[GGA-PBEsol] C1 N2 Ta1 W2 in #156: unit cell volume = 62.35 Å³, number of formula units Z = 1, volume per atom = 10.39 Å³
[PET-OMat-S (machine-learned potential)] Co2 Ni3 Si10 in #166: unit cell volume (hexagonal axes) = 585.5 Å³, number of formula units Z = 3, volume per atom = 13.01 Å³
[HISS] Pt1 Ta1 in #123: unit cell volume (2 atoms) = 31.84 Å³, volume per atom = 15.92 Å³
[PBE+U] Ba5 Mn2 O10 Sc1 in #139: unit cell volume (Z = 2) = 580.3 Å³
[HSE] Mg3 S2 Sn2 Te3 in #160: unit cell volume (hexagonal axes, 30 atoms) = 755.6 Å³
[GGA-PBEsol] Fe2CuPtB4 in Pm: unit cell volume = 68.93 Å³, number of atoms in the cell = 8
[PET-OMat-S (machine-learned potential)] Ca1 Mn2 Se3 in #164 (remark: not the ground state): unit cell volume = 133.9 Å³, number of formula units Z = 1
[r²SCAN] Mg2 Rh1 Zr1 in #139: unit cell volume (Z = 4) = 311.5 Å³
[HSE] Cd1 Cu6 Ge1 S8 in #216: unit cell volume (Z = 4) = 1205 Å³
[SevenNet-l3i5 (machine-learned potential)] Ga2 Ni1 Zr6 in #189: unit cell volume = 181.5 Å³, number of formula units Z = 1
[vdW-DF-cx] Al1 Li2 Rh1 in #216: unit cell volume (16 atoms) = 217.1 Å³
[GGA-PBE] Ag1 Co1 in #166: unit cell volume (hexagonal axes) = 87.42 Å³, number of formula units Z = 3
[PET-OMAD-S (machine-learned potential)] AgAlO2 (silver aluminate) in #194: unit cell volume = 87.74 Å³, number of formula units Z = 2
[vdW-DF3-opt2] U3Si (triuranium silicide) in #140: unit cell volume (Z = 4) = 303.5 Å³
[r2SCAN+rVV10] Cu1 O1 Rb1 in #62: unit cell volume = 265.7 Å³, number of atoms in the cell = 12
[r²SCAN] NiZr2N2Se2 in R-3m: unit cell volume (hexagonal axes, 21 atoms) = 329.1 Å³, volume per atom = 15.67 Å³